Computed values

We ran r²SCAN on BaPtIn3 [I4mm, #107] and found that its interband contribution to ε2 at 3 eV is 9.7 and its interband contribution to ε2 at 5 eV is 6.2.
We ran r²SCAN on NdNiP [P63/mmc, #194] and found that its energy below which phonons contribute half of the electrical resistivity at 77 K is 14 meV.